Computed values

[r2SCAN+rVV10] Yb2(C3H2O6)3·6H2O (R32): energy above hull = 62 meV/atom, cohesive energy = 4.79 eV/atom, density = 2.70 g/cm³, formation energy with spin-orbit coupling = -1.322 eV/atom
[r2SCAN meta-GGA] CoSc2Si2 (C2/m): net moment = 0.1 μB per atom
[r2SCAN meta-GGA] MnCu6Au2 (C2/m): field gradient Vzz (Mn) = 1.90 ×10²¹ V/m², field gradient's asymmetry (Mn) = 0.01, quadrupole coupling size (Mn) = 15.2 MHz, highest NQR line (Mn) = 4.56 MHz
[r2SCAN meta-GGA] Ru4Nb3Ge (R-3m): interband ε2 (3 eV) = 29, interband ε2 (5 eV) = 16
[BLYP] Pb5Ge4Si7 (Pm): density of states within about 0.4 eV of the Fermi level = 0.219 states/eV per atom
[r2SCAN+U] β2-UNa2F6: sizes of spin moments (with spin-orbit coupling, U) = 1.57 μB
[r2SCAN+rVV10] cubic aluminum antimonide (110) on a tetragonal copper indium telluride (110) substrate, coincidence cell 2: work of separation = 0.63 J/m², shortest distance across = 2.32 Å, interface dipole = 0.04 eV
[r2SCAN meta-GGA] Ga5Mn2V (I4/mmm): states at the Fermi level per eV per atom of its element (V 3d) = 1.19, states at the Fermi level per eV per atom of its element (Mn 3d) = 0.54, states at the Fermi level per eV per atom of its element (Ga 4s) = 0.026, states at the Fermi level per eV per atom of its element (Ga 4p) = 0.14
[r2SCAN+U] PdNiBa2O5 (Cmc21): net moment = 0.3 μB per atom
[r2SCAN+rVV10] CaTlCsCl6 (P312): mean electron mass = 1.50 electron masses
[r2SCAN meta-GGA] Zn6PtIrSr2 (Fm-3m): mean Bader basin volume (Sr) = 21.2 Å³, mean Bader basin volume (Ir) = 27.0 Å³, mean Bader basin volume (Pt) = 27.2 Å³, mean Bader basin volume (Zn) = 21.1 Å³
[r2SCAN+U] Co2Sr2O5 (Cm): nearest neighbours (Co–O) = 1.75 Å, nearest neighbours (Sr–O) = 2.43 Å